Calculated properties

crystal	symmetry	theory	result
hexagonal lutetium(III) bromide	P63/mmc	r2SCAN+D4	cell volume per atom 69.8 A^3/atom
tetragonal Ta4NiSe	P4/nmm	r2SCAN+rVV10	ρ 13.86 g cm⁻³; energy relative to competing phases 71 meV per atom; crystal binding energy relative to isolated atoms 7.15 eV/atom; electronic density of states at the Fermi level N(EF) 0.56 per eV per atom